crystal  space group  theory  result
platinum digermanide (PtGe$_2$)  Fm$\bar{3}$m, No. 225  HSE06  density of states within about 0.2 eV of the Fermi level 0.334 states/eV per atom; mean Fermi velocity 8.572 10⁵ m/s; shear modulus (Hill average) 16.99 GPa; Young's modulus (Hill average) 48.87 GPa; elastic constant C11 157.9 GPa; elastic constant C12 118.3 GPa
Ag$_2$CaGe$_2$Sc  P$\bar{3}$m1, No. 164  AM05  density of states within about 0.2 eV of the Fermi level 0.421 states/eV per atom